Computed values

We ran r²SCAN+rVV10 with HSE06 band edges on the hexagonal CdS(10$\bar{1}$0)/trigonal La$_2$O$_2$S(0001) interface and found that its valence-band edge of CdS above that of La$_2$O$_2$S is 0.464 eV and its conduction-band edge of CdS above that of La$_2$O$_2$S is -1.43 eV.
We ran r²SCAN+rVV10 with HSE06 band edges on R-3c AlF3(01-12) on Pnma GeSe(100) and found that its valence-band edge of AlF$_3$ above that of GeSe is -8.71 eV and its conduction-band edge of AlF$_3$ above that of GeSe is 0.71 eV.
When P-3m1 SnS2(0001) on P-31m BaSb2O6(11-20) is calculated with r²SCAN+rVV10 with HSE06 band edges, the valence-band edge of SnS$_2$ above that of BaSb$_2$O$_6$ is 1.12 eV and the conduction-band edge of SnS$_2$ above that of BaSb$_2$O$_6$ is -1.47 eV.
When the triclinic HfZrO$_4$(101) [baddeleyite (-101)]/monoclinic As$_2$Se$_3$(010) interface is calculated with r²SCAN+rVV10 with HSE06 band edges, the valence-band edge of HfZrO$_4$ above that of As$_2$Se$_3$ is -2.36 eV and the conduction-band edge of HfZrO$_4$ above that of As$_2$Se$_3$ is 1.04 eV.
When the B3 BeTe(110)/cubic CuBr(110) interface is calculated with r²SCAN+rVV10 with HSE06 band edges (remark: not checked against measurements), the valence-band edge of BeTe above that of CuBr is 0.67 eV and the conduction-band edge of BeTe above that of CuBr is 0.87 eV.
We ran HSE06 hybrid DFT on the tetragonal InGaAs$_2$(100) [zincblende (110)]/cubic ZnTe(110) interface (remark: not checked against measurements) and found that its valence-band edge of InGaAs$_2$ above that of ZnTe is 0.14 eV and its conduction-band edge of InGaAs$_2$ above that of ZnTe is -1.32 eV.
We ran r²SCAN+rVV10 with dielectric-dependent hybrid r²SCAN band edges on the tetragonal Ga$_2$AsP(001) [zincblende (100)]/cubic AlP(100) interface, fit 2 (remark: not checked against measurements) and found that its valence-band edge of Ga$_2$AsP above that of AlP is 1.04 eV and its conduction-band edge of Ga$_2$AsP above that of AlP is 0.34 eV.
We ran r²SCAN+rVV10 with HSE06 band edges on the tetragonal Th$_2$N$_2$Te(101)/monoclinic V$_2$O$_5$(001) interface and found that its valence-band edge of Th$_2$N$_2$Te above that of V$_2$O$_5$ is 2.68 eV and its conduction-band edge of Th$_2$N$_2$Te above that of V$_2$O$_5$ is 1.90 eV.
We ran r²SCAN+rVV10 with HSE06 band edges on F-43m ZnTe(110) on P212121 BaSiO3(001) and found that its valence-band edge of ZnTe above that of BaSiO$_3$ is 2.87 eV and its conduction-band edge of ZnTe above that of BaSiO$_3$ is -1.56 eV.
We ran r²SCAN+rVV10 with HSE06 band edges on Fm-3m Mg2Sn(110) on I-42d CuGaS2(110), fit 3 and found that its valence-band edge of Mg$_2$Sn above that of CuGaS$_2$ is 1.26 eV and its conduction-band edge of Mg$_2$Sn above that of CuGaS$_2$ is -0.887 eV.
When the cubic ZnTe(110)/tetragonal CdZnTe$_2$(100) [zincblende (110)] interface, fit 2 is calculated with HSE06 hybrid DFT (remark: not checked against measurements), the valence-band edge of ZnTe above that of CdZnTe$_2$ is -0.05 eV and the conduction-band edge of ZnTe above that of CdZnTe$_2$ is 0.46 eV.
We ran r²SCAN+rVV10 with HSE06 band edges on the cubic SrS(100)/half-Heusler LiAlGe(100) interface and found that its valence-band edge of SrS above that of LiAlGe is -3.26 eV and its conduction-band edge of SrS above that of LiAlGe is -0.170 eV.
We ran r²SCAN+rVV10 with HSE06 band edges on C2/m In2Ge2O7(010) on I-42d CuInS2(101) and found that its valence-band edge of In$_2$Ge$_2$O$_7$ above that of CuInS$_2$ is -2.91 eV and its conduction-band edge of In$_2$Ge$_2$O$_7$ above that of CuInS$_2$ is -0.225 eV.
When the rhombohedral Bi$_2$Te$_3$(0001)/α-Li$_2$O(111) interface is calculated with r²SCAN+rVV10 with HSE06 band edges, the valence-band edge of Bi$_2$Te$_3$ above that of Li$_2$O is 0.167 eV and the conduction-band edge of Bi$_2$Te$_3$ above that of Li$_2$O is -6.24 eV.
When the Sr2Ta2O7(010)/LaCrO3(100) interface is calculated with r²SCAN+rVV10 with HSE06 band edges, the valence-band edge of Sr$_2$Ta$_2$O$_7$ above that of LaCrO$_3$ is -1.78 eV and the conduction-band edge of Sr$_2$Ta$_2$O$_7$ above that of LaCrO$_3$ is -1.83 eV.
We ran r²SCAN+rVV10 with HSE06 band edges on the orthorhombic HfGeTe$_4$(010)/tetragonal InGaSb$_2$(100) [zincblende (110)] interface and found that its valence-band edge of HfGeTe$_4$ above that of InGaSb$_2$ is 0.29 eV and its conduction-band edge of HfGeTe$_4$ above that of InGaSb$_2$ is 0.83 eV.